DFT results

1. MgY2O4 (Fd-3m): HSE conventional cell volume (56 atoms) 799.1 Å³
2. LaYSn (I4/mmm): r²SCAN conventional cell volume (12 atoms) 390.1 Å³
3. LiIn2SbTe2 (I-4m2): LAK conventional cell volume 429.0 Å³, number of formula units Z 2
4. In2TeSe (Cm): vdW-DF3-opt2 conventional cell volume 789.2 Å³, number of formula units Z 6, volume per atom 32.88 Å³
5. BaPdO3 (C2/m): WC conventional cell volume (Z = 4) 292.3 Å³
6. C6 Si5 Sn1 (P31m): GFN1-xTB (tight binding) conventional cell volume 138.9 Å³, number of atoms in the cell 12
7. MnRu3 (Pmmm): rSCAN (remark: doubtful) conventional cell volume 54.08 Å³, number of atoms in the cell 4, volume per atom 13.52 Å³
8. Al2AsSb (P-4m2): RPBE+D3 conventional cell volume (4 atoms) 105.4 Å³
9. Ni2P (P-62m): r²SCAN conventional cell volume 98.01 Å³, number of formula units Z 3
10. Ge2 Hf2 O10 Ti1 (R3m): CHGNet 0.3.0 (machine-learned potential) conventional cell volume (hexagonal axes) 453.0 Å³, number of formula units Z 3
11. C2 Cu3 Ru3 Sc2 (Pmmm): PET-MAD-S 1.6 (machine-learned potential) conventional cell volume (10 atoms) 129.8 Å³, volume per atom 12.98 Å³
12. Fe4Ni (I4/mmm): GGA-PBEsol conventional cell volume 111.3 Å³, number of atoms in the cell 10, volume per atom 11.13 Å³
13. KAgS (P4/nmm): r²SCAN conventional cell volume (6 atoms) 141.7 Å³, volume per atom 23.61 Å³
14. In1 Pb3 (Fm-3m): GGA-PBE conventional cell volume 497.2 Å³, number of atoms in the cell 16, volume per atom 31.07 Å³
15. Au2 Pd3 Ti1 (Cmmm): GGA-PBEsol conventional cell volume (Z = 2) 183.8 Å³, volume per atom 15.31 Å³
16. Mg3ZnNi2In3 (P-62m): MACE-MPA-0 (machine-learned potential) conventional cell volume 163.1 Å³, number of formula units Z 1
17. In3Y4Fe2 (P2/m): MS-B86bl conventional cell volume 213.2 Å³, number of formula units Z 1
18. F7 K3 Pa1 (Cm): r²SCAN conventional cell volume (22 atoms) 425.9 Å³
19. O4 Ta1 Ti1 (I-4m2): r²SCAN conventional cell volume 149.9 Å³, number of atoms in the cell 12, volume per atom 12.49 Å³
20. Cd4 S1 Se2 Te1 (Pmm2): r²SCAN conventional cell volume (8 atoms) 235.4 Å³, volume per atom 29.42 Å³
21. Bi2 Ca1 Cr2 (I4/mmm): r²SCAN conventional cell volume (10 atoms) 260.7 Å³
22. La3CuAg3 (Imm2): r²SCAN conventional cell volume 367.2 Å³, number of atoms in the cell 14, volume per atom 26.23 Å³
23. Lu₂Si₂O₇ (lutetium pyrosilicate) (Fd-3m): MACE-MPA-0 (machine-learned potential) conventional cell volume 870.5 Å³, number of formula units Z 8
24. Be4 Fe1 Ge1 (F-43m): r²SCAN conventional cell volume (Z = 4) 208.8 Å³, volume per atom 8.700 Å³